Calculated properties

* Mn3Cm2Sb3O14 in C2/m: r²SCAN+U Cm-site μ_spin magnitude (incl. SO coupling) 6.22 μ_B, net μ_spin (SOC) 7.67 μB per formula unit
* MgFeCoP2 in I-4m2: r2SCAN bulk modulus B_0 170 GPa
* BiSeI in Pnma, temperature: 300 K: r²SCAN+rVV10 cubic-to-harmonic force ratio in percent at classical thermal displacements 18, percentage of the inverse lifetime of heat-carrying phonons due to four-phonon collisions 14, percentage of κ_lat carried by phonon coherences 6
* Ba2Zn4Bi3P in C222: r2SCAN V/N 26.4 Å^3/atom
* chalcopyrite CdSiSb2: r²SCAN+rVV10 (remark: without LO-TO splitting) ω_max(Γ) 338 cm-1
* Ruddlesden-Popper Rb2CdCl4, holes: r²SCAN + spin-orbit coupling Seebeck coefficient α for a doping density of 1e+18/cm³ at 600 K 768 uV/K, Seebeck coefficient α for a doping density of 1e+19/cm³ at 600 K 570 uV/K, Seebeck coefficient α for a doping density of 1e+20/cm³ at 600 K 374 uV/K, Seebeck coefficient α for a doping density of 1e+21/cm³ at 600 K 187 uV/K
* MoCrP2 in Imm2: r2SCAN magnitude of C_Q(Cr) 5.07 MHz, position of the highest-frequency peak in the chromium NQR spectrum 2.58 MHz
* hexagonal TaB2: PBE formation energy -0.65 eV per atom [experiment: formation enthalpy = -51.7 kcal/mol (298 K)]
* CoInGaO4 in Imma, at 300 K: r²SCAN+U frequency ω at which the normalized cumulative κ_L of 100 nm grains reaches 50% 95 cm-1, frequency ω at which the normalized cumulative κ_L of 100 nm grains reaches 90% 230 cm-1
* CaAu6Ge2 in P4/mmm, Pd at the Au position (12-fold site), 1 of 24 replaced: r2SCAN electronic density of states near the Fermi level (within about 0.4 eV) 0.295 states/eV per atom
* Mg2RuGa3 in R-3m: HSE06 softest optical mode frequency at q = 0 (negative if unstable) 58.68 cm-1
* Cu2TeI6 in R-3: HSE06+D3(BJ) directionally averaged hole effective mass (harmonic mean) 0.639 m0, G_Hill 10.88 GPa, Young's modulus (Voigt–Reuss–Hill average) 27.76 GPa, stiffness matrix element C11 47.90 GPa, stiffness matrix element C12 18.66 GPa, stiffness matrix element C13 8.98 GPa